Computed values

Ca2PuTiN4 (P2/m) / DFT (r2SCAN) / cell volume (8 atoms): 105.8 Å³ / volume per atom: 13.23 Å³
BaTi(PO4)2 (P-3m1) / DFT (r2SCAN) / cell volume: 169.4 Å³ / number of atoms in the cell: 12
Cr5Si3 (I4/mcm) / PET-OMat (a learned potential that was trained on PBE), at its own relaxed structure and not DFT's / cell volume: 376.6 Å³ / number of atoms in the cell: 32
Cs2MgPo2 (Ibam) / r2SCAN+rVV10 / cell volume: 940.8 Å³ / number of formula units Z: 4